Simulation summary

According to r2SCAN with spin–orbit coupling, electrons in Mg2Al2Te2Se3 (P-3m1) has a thermopower S with 1e+18 carriers/cm³ at 900 K of -652 μV K⁻¹, a thermopower S with 1e+19 carriers/cm³ at 900 K of -454 μV K⁻¹, a thermopower S with 1e+20 carriers/cm³ at 900 K of -260 μV K⁻¹ and a thermopower S with 1e+21 carriers/cm³ at 900 K of -99 μV K⁻¹. According to HSE06 with spin–orbit coupling, free carriers (electrons) in monoclinic Li5TaO5 (No. 12) has a thermopower S with 1e+18 carriers/cm³ at 900 K of -764 μV K⁻¹, a thermopower S with 1e+19 carriers/cm³ at 900 K of -566 μV K⁻¹, a thermopower S with 1e+20 carriers/cm³ at 900 K of -368 μV K⁻¹ and a thermopower S with 1e+21 carriers/cm³ at 900 K of -175 μV K⁻¹.